TaNb₆Ga (space group Pm3̄); DFT-r2SCAN; elastic constant (C11) 278 GPa; elastic constant (C12) 127 GPa; elastic constant (C44) 67.9 GPa
Ca₃Pd₄Al₄ (space group Immm); DFT-r2SCAN; elastic constant (C11) 131 GPa; elastic constant (C12) 71.7 GPa; elastic constant (C13) 59.4 GPa; elastic constant (C22) 124 GPa; elastic constant (C23) 54.8 GPa; elastic constant (C33) 140 GPa
TlHP₂O₇ (space group P2₁/c); DFT-r2SCAN; elastic constant (C11) 65.0 GPa; elastic constant (C12) 41.0 GPa; elastic constant (C13) 41.3 GPa; elastic constant (C22) 114 GPa; elastic constant (C23) 53.0 GPa; elastic constant (C33) 78.1 GPa
ordered Ba₂.₅Ca₀.₅Au₂ (space group C2/m); DFT-r2SCAN; elastic constant (C44) 10.8 GPa; elastic constant (C55) 7.6 GPa; elastic constant (C66) 8.0 GPa; elastic constant (C15) 3.5 GPa; elastic constant (C25) -1.5 GPa; elastic constant (C35) -0.9 GPa
U₂Co₂In (space group P4/mbm); DFT-r2SCAN; elastic constant (C11) 115 GPa; elastic constant (C12) 62.5 GPa; elastic constant (C13) 94.1 GPa; elastic constant (C33) 108 GPa; elastic constant (C44) 46.8 GPa; elastic constant (C66) 49.1 GPa
AgCuIn₂S₄ (space group I4̄); DFT-r2SCAN; elastic constant (C11) 80.9 GPa; elastic constant (C12) 57.7 GPa; elastic constant (C13) 59.0 GPa; elastic constant (C33) 85.0 GPa; elastic constant (C44) 28.5 GPa; elastic constant (C66) 30.1 GPa
LaSi (space group Cmcm); DFT-r2SCAN; elastic constant (C11) 119 GPa; elastic constant (C12) 37.2 GPa; elastic constant (C13) 53.7 GPa; elastic constant (C22) 88.9 GPa; elastic constant (C23) 40.3 GPa; elastic constant (C33) 139 GPa
BaSr₂MnSe₄ (space group Cmcm); r2SCAN+rVV10; elastic constant (C11) 83.9 GPa; elastic constant (C12) 33.0 GPa; elastic constant (C13) 22.3 GPa; elastic constant (C22) 67.4 GPa; elastic constant (C23) 28.3 GPa; elastic constant (C33) 70.2 GPa
BaSr₂PtO₆ (space group P2₁/c); DFT-r2SCAN; elastic constant (C11) 144 GPa; elastic constant (C12) 89.9 GPa; elastic constant (C13) 74.3 GPa; elastic constant (C22) 163 GPa; elastic constant (C23) 51.2 GPa; elastic constant (C33) 125 GPa
RhSb2 (space group P21/c); DFT-r2SCAN; elastic constant (C44) 63.2 GPa; elastic constant (C55) 57.6 GPa; elastic constant (C66) 85.5 GPa; elastic constant (C15) 11.1 GPa; elastic constant (C25) -13.0 GPa; elastic constant (C35) -28.9 GPa
YBi₃V₄O₁₆ (space group C222); DFT-r2SCAN; elastic constant (C44) 84.9 GPa; elastic constant (C55) 40.2 GPa; elastic constant (C66) 40.3 GPa
LiIrSn4 (space group I4/mcm); DFT-r2SCAN; elastic constant (C11) 177 GPa; elastic constant (C12) 39.5 GPa; elastic constant (C13) 32.8 GPa; elastic constant (C33) 159 GPa; elastic constant (C44) 45.0 GPa; elastic constant (C66) 61.7 GPa
ordered CaMg₀.₅Zn₁.₅Al₂ (space group P4̄m2); DFT-r2SCAN; elastic constant (C11) 82.0 GPa; elastic constant (C12) 50.7 GPa; elastic constant (C13) 42.6 GPa; elastic constant (C33) 102 GPa; elastic constant (C44) 45.8 GPa; elastic constant (C66) 46.2 GPa
La2Mo2O9 (space group P1); DFT-r2SCAN; elastic constant (C44) 23.7 GPa; elastic constant (C55) 17.0 GPa; elastic constant (C66) 29.4 GPa; elastic constant (C14) 0.5 GPa; elastic constant (C15) -26.2 GPa; elastic constant (C16) 13.6 GPa
TaGeSi (space group P4/nmm); DFT-r2SCAN; elastic constant (C11) 257 GPa; elastic constant (C12) 112 GPa; elastic constant (C13) 113 GPa; elastic constant (C33) 358 GPa; elastic constant (C44) 146 GPa; elastic constant (C66) 162 GPa
Ba₃Al₂As₄ (space group C2/c); r2SCAN+rVV10; elastic constant (C46) -1.6 GPa
CaPd₂Al₄ (space group P4₂/mnm); DFT-r2SCAN; elastic constant (C11) 115 GPa; elastic constant (C12) 89.5 GPa; elastic constant (C13) 83.4 GPa; elastic constant (C33) 175 GPa; elastic constant (C44) 39.9 GPa; elastic constant (C66) 14.3 GPa
NiCu3 (space group C2/m); DFT-r2SCAN; elastic constant (C11) 311 GPa; elastic constant (C12) 108 GPa; elastic constant (C13) 122 GPa; elastic constant (C22) 279 GPa; elastic constant (C23) 153 GPa; elastic constant (C33) 266 GPa
Sc₂NiCu (space group P4/mmm); DFT-r2SCAN; elastic constant (C11) 160 GPa; elastic constant (C12) 78.7 GPa; elastic constant (C13) 79.6 GPa; elastic constant (C33) 154 GPa; elastic constant (C44) 45.5 GPa; elastic constant (C66) 47.3 GPa
Ir₂PtZn₄ (space group Cmmm); DFT-r2SCAN; elastic constant (C44) 38.2 GPa; elastic constant (C55) 78.3 GPa; elastic constant (C66) 97.8 GPa
Pd₆P (space group P2₁/c); DFT-r2SCAN; elastic constant (C46) -1.3 GPa
MgVAsO₆ (space group P3̄1c); DFT-r2SCAN; elastic constant (C11) 325 GPa; elastic constant (C12) 156 GPa; elastic constant (C13) 63.8 GPa; elastic constant (C33) 182 GPa; elastic constant (C44) 56.2 GPa; elastic constant (C15) 6.0 GPa
LaRu₄B₄ (space group P4₂/n); DFT-r2SCAN; elastic constant (C11) 335 GPa; elastic constant (C12) 174 GPa; elastic constant (C13) 172 GPa; elastic constant (C33) 422 GPa; elastic constant (C44) 115 GPa; elastic constant (C66) 110 GPa
CoSn₂O₅ (space group Cmcm); r2SCAN+U; elastic constant (C44) 65.8 GPa; elastic constant (C55) 65.0 GPa; elastic constant (C66) 35.3 GPa
Sr₃Ga₂Al₄ (space group C2/m); DFT-r2SCAN; elastic constant (C11) 87.1 GPa; elastic constant (C12) 26.3 GPa; elastic constant (C13) 16.8 GPa; elastic constant (C22) 107 GPa; elastic constant (C23) 27.7 GPa; elastic constant (C33) 82.1 GPa
Sr₅SnTe₆ (space group C2/m); r2SCAN+rVV10; elastic constant (C11) 66.8 GPa; elastic constant (C12) 18.8 GPa; elastic constant (C13) 27.8 GPa; elastic constant (C22) 66.9 GPa; elastic constant (C23) 27.8 GPa; elastic constant (C33) 58.0 GPa
Sr₃Fe₂PdO₉ (space group P3̄m1); r2SCAN+U; elastic constant (C11) 278 GPa; elastic constant (C12) 102 GPa; elastic constant (C13) 95.9 GPa; elastic constant (C33) 278 GPa; elastic constant (C44) 82.2 GPa; elastic constant (C14) 6.2 GPa
Tb₂OS₂ (space group P2₁/c); DFT-r2SCAN; elastic constant (C11) 153 GPa; elastic constant (C12) 71.3 GPa; elastic constant (C13) 56.6 GPa; elastic constant (C22) 163 GPa; elastic constant (C23) 82.2 GPa; elastic constant (C33) 160 GPa
MgTi₄Co₅ (space group P4/mmm); DFT-r2SCAN; elastic constant (C11) 256 GPa; elastic constant (C12) 83.0 GPa; elastic constant (C13) 70.2 GPa; elastic constant (C33) 212 GPa; elastic constant (C44) 86.1 GPa; elastic constant (C66) 92.4 GPa
SrSnS2F (space group P4/nmm); DFT-r2SCAN; elastic constant (C11) 114 GPa; elastic constant (C13) 44.6 GPa; elastic constant (C33) 50.7 GPa; elastic constant (C44) 24.3 GPa; elastic constant (C66) 35.3 GPa
ScWMo₄ (space group C2/m); DFT-r2SCAN; elastic constant (C11) 354 GPa; elastic constant (C12) 142 GPa; elastic constant (C13) 146 GPa; elastic constant (C22) 405 GPa; elastic constant (C23) 124 GPa; elastic constant (C33) 367 GPa
NbRh (space group P2/m); DFT-r2SCAN; elastic constant (C44) 57.6 GPa; elastic constant (C15) 15.0 GPa; elastic constant (C25) -9.6 GPa; elastic constant (C46) 13.0 GPa